AuGa₄Ti₅ in P4/mmm was studied in r²SCAN, where its electrons per atom (filled shells, Ga 4p) equals 2.4 and its band centre from the Fermi level (filled shells, Ga 4p) equals -3.23 eV. Within r²SCAN, F₆SnTi in C2/m is found to have an electrons per atom (filled shells, F 2p) of 5.5 and a band centre from the valence band top (filled shells, F 2p) of -3.99 eV.